Simulation summary

Formula, Symmetry, Case, Functional, Result
PaCu2Si2, I4/mmm, compare: elements, RPBE, RPBE equilibrium volume 16.18 Å^3/atom; RPBE formation energy -0.440 eV per atom; maximum local magnetic moment (RPBE) 0.00 μ_B
Ag2TeO5, Cc, -, DFT-r2SCAN, Ag root mean square displacement (1D RMSD) at 0 K 0.042 Å; Te root mean square displacement (1D RMSD) at 0 K 0.030 Å; O root mean square displacement (1D RMSD) at 0 K 0.060 Å
NpMn2Si2, I4/mmm, -, DFT-r2SCAN, mean Bader atomic volume of neptunium 20.8 Å^3; mean Bader atomic volume of manganese 13.3 Å^3; mean Bader atomic volume of silicon 18.7 Å^3
BaRhSiGe2, Fmm2, -, DFT-PBEsol, mean atomic volume 20.0 Å^3/atom
Ge2H12Al2N2, P21/c, -, DFT (LDA), effective mass of electrons 0.82 mₑ
La4Zr3O12, P-1, -, DFT-r2SCAN, La 5d orbital occupancy per atom 1.1; La 5d-band center vs. VBM (occupied states) -2.25 eV; La 4f orbital occupancy per atom 0.2; La 4f-band center vs. VBM (occupied states) -1.21 eV; Zr 4d orbital occupancy per atom 1.7; Zr 4d-band center vs. VBM (occupied states) -2.67 eV
Sr5CaO6, C2/m, -, DFT-r2SCAN, rms displacement of Sr along the a axis at 298 K 0.076 Å; √⟨u_b²⟩ of Sr at 298 K 0.076 Å; root-mean-square displacement of strontium along the c axis at 298 K 0.076 Å; rms displacement of Ca along the a axis at 298 K 0.082 Å; √⟨u_b²⟩ of Ca at 298 K 0.082 Å; root-mean-square displacement of calcium along the c axis at 298 K 0.081 Å
Ba3Si6O12N2, P-3, -, DFT-r2SCAN, ab-plane effective electron mass 0.56 mₑ; electron effective mass along c 0.49 mₑ